optB86b-vdW run on TlGe₃TeI₅ [P2₁/m] finished: magnetic moment = 0.00 μB/atom
EAM (force field) run on TiTaAg₂ [P-6m2] finished: lowest optical-branch frequency at the BZ center (negative for an imaginary mode) = 32.11 cm^-1
r2SCAN+U run on Na₂WTcO₆ [C2/m] finished: average volume per atom = 11.3 Å^3/atom
optB88-vdW run on Ti₂CN [P4/mmm], superlattice with a 1 + 1 repeat finished: average volume per atom = 9.8 Å^3/atom
r2SCAN+U run on Cs2Mn2V3O11 [Cm] finished: maximum magnetic moment on an individual atom = 3.91 Bohr magnetons, magnetic polarization J = 0.00 T, energy gain of the FM state over the most stable alternative spin configuration = -3 meV per magnetic atom
r2SCAN meta-GGA run on V₂Mn₄BeAl [P4/nmm] finished: calculated density = 5.72 g cm⁻³, E_compound − E_competing phases = 45 meV per atom, cohesive energy of the solid = 3.95 eV/atom, DOS at E_F = 0.51 per eV per atom
r2SCAN meta-GGA run on Li₂Ca₃ [I4/mmm] finished: calculated density = 1.28 g cm⁻³, E_compound − E_competing phases = 95 meV per atom, cohesive energy of the solid = 1.80 eV/atom, DOS at E_F = 0.63 per eV per atom
PBEsol+DMFT at 600 K with a fixed double counting run on HfFe₄P₂ [P4₂/mnm], double counting: fixed, kelvin: 600 finished: smaller of the magnetic-ion shares of the valence and conduction band edge states in DMFT, taken as 0 when no gap exists or a wide band sets it = 0.0 %